Compound	Space group	Theory	Result
orthorhombic PdCaF5	No. 71	r²SCAN	cell volume 218.3 Å³; number of formula units Z 2
orthorhombic NiSc4C2	No. 63	r²SCAN	cell volume (28 atoms) 436.8 Å³; volume per atom 15.60 Å³
rhombohedral LaRbSe2	No. 166	r2SCAN+rVV10	cell volume (hexagonal axes, Z = 3) 403.6 Å³
orthorhombic Zn3Mg2S4Se	No. 44	WC	cell volume (20 atoms) 432.5 Å³; volume per atom 21.63 Å³